{"compound": "β-SrCN2", "space_group": "R-3m", "system": "electrons", "method": "HSE06 + spin-orbit coupling", "Seebeck coefficient at 900 K (doping 1e+18 per cm³) [μV/K]": -568, "Seebeck coefficient at 900 K (doping 1e+19 per cm³) [μV/K]": -370, "Seebeck coefficient at 900 K (doping 1e+20 per cm³) [μV/K]": -183}
{"compound": "monoclinic AlK3O3", "space_group": "No. 12", "system": "hole carriers", "method": "HSE06 + spin-orbit coupling", "remark": "The holes are so heavy that they may hop rather than move in bands, which the calculation assumes", "Seebeck coefficient at 900 K (doping 1e+18 per cm³) [μV/K]": 870, "Seebeck coefficient at 900 K (doping 1e+19 per cm³) [μV/K]": 671, "Seebeck coefficient at 900 K (doping 1e+20 per cm³) [μV/K]": 473, "Seebeck coefficient at 900 K (doping 1e+21 per cm³) [μV/K]": 274}